First-principles data

PBEsol gives AcZn2VN4 (space group I-42m) a θD from the mean sound velocity of 374.5 K.

SevenNet-0 (machine-learned potential) gives MoRuIr6Co4 (space group P-1) a θD from the mean sound velocity of 258.7 K.

r²SCAN predicts that Lu2ZnNi2 (space group Immm) has a θD from the mean sound velocity of 264.3 K.

r²SCAN gives Cu2Se (space group Cmcm) a θD from the mean sound velocity of 226.9 K. When Cu2Se (α, Fm-3m) is measured, the Debye temperature is 235 K.

PBEsol predicts that Pd2AlCu (space group Pmma) (2/2 SL) has a θD from the mean sound velocity of 371.1 K.

PET-OMat-S (machine-learned potential) gives ordered AgTe0.25S1.75 (space group P1) a θD from the mean sound velocity of 163.4 K.

SevenNet-l3i5 (machine-learned potential) predicts that ScTiAu2 (space group Pmm2) (1/1 SL) has a θD from the mean sound velocity of 189.6 K.

PBEsol gives TaRhNiAu (space group I-4m2) a θD from the mean sound velocity of 343.4 K.

PBEsol gives ordered AgBa0.5Sr0.25Ca0.25Bi (space group C2/m) a θD from the mean sound velocity of 190.0 K.

PET-OMat-S (machine-learned potential) gives HfZrN2 (space group P4/mmm) a θD from the mean sound velocity of 516.9 K.

MACE-MPA-0 (machine-learned potential) predicts that TaCu2 (space group Fmmm) has a θD from the mean sound velocity of 298.8 K.

MACE-MPA-0 (machine-learned potential) predicts that NaLaZr2O6 (space group C2/c) has a θD from the mean sound velocity of 328.1 K.

PBEsol gives LaPtZn2 (space group R3m) a θD from the mean sound velocity of 205.3 K.

PBEsol gives V3W6Mo2 (space group C2/m) a θD from the mean sound velocity of 397.1 K.

SOGGA predicts that V2Al (space group I4/mmm) has a θD from the mean sound velocity of 606.4 K.

PBEsol gives NbZrW2C4 (space group P2/m) a θD from the mean sound velocity of 645.0 K.

r²SCAN gives IrCu (space group I4_1/amd) a θD from the mean sound velocity of 335.9 K.

r²SCAN predicts that V4Cr3Ru (space group Pmmm) has a θD from the mean sound velocity of 514.1 K.